According to DFT (r2SCAN), F6 In1 Tl1 Zn1 [Imma] has a Tl 6s orbital occupancy per atom of 1.9, an occupied Tl 6s band center relative to the valence band maximum of -2.43 eV, a Tl 6p orbital occupancy per atom of 0.3, an occupied Tl 6p band center relative to the valence band maximum of -2.70 eV, a Zn 3d orbital occupancy per atom of 10 and an occupied Zn 3d band center relative to the valence band maximum of -2.99 eV.
At the r2SCAN+rVV10 level, C12H18NiO4 [P-1] shows a Ni 3d orbital occupancy per atom of 8.4, an occupied Ni 3d band center relative to the valence band maximum of -1.21 eV, a H 1s orbital occupancy per atom of 0.6, an occupied H 1s band center relative to the valence band maximum of -5.84 eV, a C 2p orbital occupancy per atom of 2.8 and an occupied C 2p band center relative to the valence band maximum of -5.89 eV.
At the DFT (r2SCAN) level, Bi1 O8 Rb1 Se2 [P-3] shows a Rb 4p orbital occupancy per atom of 6.0, an occupied Rb 4p band center relative to the valence band maximum of -8.34 eV, a Bi 6s orbital occupancy per atom of 1.9, an occupied Bi 6s band center relative to the valence band maximum of -7.70 eV, a Bi 6p orbital occupancy per atom of 1.1 and an occupied Bi 6p band center relative to the valence band maximum of -4.56 eV.
According to DFT (r2SCAN), Cd3 O6 S1 [P-1] has a Cd 4d orbital occupancy per atom of 9.9, an occupied Cd 4d band center relative to the valence band maximum of -6.35 eV, a S 3p orbital occupancy per atom of 1.2, an occupied S 3p band center relative to the valence band maximum of -7.02 eV, an O 2p orbital occupancy per atom of 5.1 and an occupied O 2p band center relative to the valence band maximum of -3.10 eV.
According to r2SCAN+rVV10, C6H5AgN2O2S [P212121] has a N 2p orbital occupancy per atom of 3.4, an occupied N 2p band center relative to the valence band maximum of -4.73 eV, a H 1s orbital occupancy per atom of 0.6, an occupied H 1s band center relative to the valence band maximum of -6.43 eV, a S 3p orbital occupancy per atom of 3.8 and an occupied S 3p band center relative to the valence band maximum of -3.69 eV.
At the r2SCAN+U level, Mg30 O32 V1 Y1 [P4/mmm] shows an Y 4d orbital occupancy per atom of 1.4, an occupied Y 4d band center relative to the Fermi level of -9.44 eV, a V 3d orbital occupancy per atom of 3.6, an occupied V 3d band center relative to the Fermi level of -4.52 eV, an O 2p orbital occupancy per atom of 5.5 and an occupied O 2p band center relative to the Fermi level of -8.26 eV.
At the DFT (r2SCAN) level, CsGaH3 [P-1] shows a H 1s orbital occupancy per atom of 1.2 and an occupied H 1s band center relative to the valence band maximum of -2.62 eV.
At the r2SCAN+rVV10 level, La5 S4 Sb1 [Immm] shows a La 5d orbital occupancy per atom of 2.1, a La 4f orbital occupancy per atom of 0.2, an occupied La 4f band center relative to the Fermi level of -2.30 eV, a Sb 5s orbital occupancy per atom of 1.4, an occupied Sb 5s band center relative to the Fermi level of -9.33 eV and a Sb 5p orbital occupancy per atom of 3.6.